Within LAK, ZrNi2P2 (I4/mmm) is found to have a cell volume of 132.3 Å³ and a number of atoms in the cell of 10. orthorhombic TaAsO4 (Pnna) was studied in DFT (r2SCAN), where its volume of the conventional unit cell equals 319.4 Å³, its number of atoms in the cell equals 24 and its volume per atom equals 13.31 Å³. Within DFT (r2SCAN), Mn3Al4Si2 (C2) is found to have a cell volume of 466.2 Å³ and a number of formula units Z of 4. Sc2LiAgHf2Se8 (Imm2) was studied in DFT (r2SCAN), where its unit cell volume (28 atoms) equals 690.7 Å³. Within optPBE-vdW, rhombohedral Hg3CdSe2Te2 (R3m) is found to have a cell volume V (hexagonal axes) of 817.1 Å³ and a number of formula units Z of 3. Within PET-OMat-S (machine-learned potential), rhombohedral InGaP2 (R-3m) is found to have a volume of the conventional unit cell (hexagonal axes) of 572.6 Å³ and a number of atoms in the cell of 24. cinnabar-type HgO was studied in DFT-LDA, where its unit cell volume (Z = 3) equals 85.54 Å³ and its volume per atom equals 14.26 Å³. Within DFT (PBEsol), tetragonal Zr4PdAu (P4/mmm) is found to have a cell volume of 119.7 Å³ and a number of atoms in the cell of 6. Within DFT (PBE), WAlN2 (P63/mmc) is found to have a volume of the unit cell of 76.13 Å³, a number of formula units Z of 2 and a volume per atom of 9.516 Å³. Within DFT (r2SCAN), cubic Ti3Pt (Pm-3n) is found to have a unit cell volume (8 atoms) of 127.6 Å³. rhombohedral KNaBr2 (R-3m) was studied in r2SCAN+rVV10, where its volume of the unit cell (hexagonal axes) equals 360.7 Å³ and its number of formula units Z equals 3. Nb6AgPd3 (Amm2) was studied in hybrid DFT (HSE06), where its unit cell volume (Z = 2) equals 337.7 Å³. tetragonal LaSbS (P4/nmm) was studied in DFT (r2SCAN), where its unit cell volume (Z = 2) equals 159.9 Å³. Within DFT (r2SCAN), tetragonal Li4SeO5 (I4) is found to have a volume of the unit cell (20 atoms) of 176.2 Å³. W2Fe3Si (P63/mmc) was studied in DFT (r2SCAN) (remark: doubtful), where its unit cell volume (12 atoms) equals 151.7 Å³ and its volume per atom equals 12.64 Å³. Within DFT (PBEsol), Cd2Mg2SSe3 (P3m1) is found to have a unit cell volume of 210.3 Å³, a number of atoms in the cell of 8 and a volume per atom of 26.29 Å³. rock-salt ErSb was studied in DFT (r2SCAN), where its cell volume equals 231.0 Å³ and its number of formula units Z equals 4. cubic ZrCu2Cd (Fm-3m) was studied in DFT (PBEsol), where its cell volume V equals 253.3 Å³ and its number of atoms in the cell equals 16. Within r2SCAN+rVV10, monoclinic CsPbCdCl5 (C2/c) is found to have a unit cell volume of 1097 Å³ and a number of atoms in the cell of 32. Within r2SCAN+rVV10, hexagonal Sc5Te3 (P6_3/mcm) is found to have a cell volume (16 atoms) of 360.5 Å³. tetragonal Ba4Hf2ZrPbO12 (I4/mmm) was studied in DFT (r2SCAN), where its volume of the conventional unit cell equals 596.4 Å³ and its number of formula units Z equals 2. monoclinic Zn3AgAl2 (Pm) was studied in DFT (r2SCAN) (remark: doubtful: it relaxed to a cell whose proportions differ from the given one's by over 8%), where its unit cell volume equals 94.16 Å³ and its number of atoms in the cell equals 6. monoclinic Al2B2NAs3 (Cm) was studied in hybrid DFT (HSE06), where its unit cell volume (16 atoms) equals 258.5 Å³. monoclinic Hf2Nb4B3C2 (C2) was studied in DFT (PBE), where its unit cell volume (Z = 2) equals 293.0 Å³ and its volume per atom equals 13.32 Å³.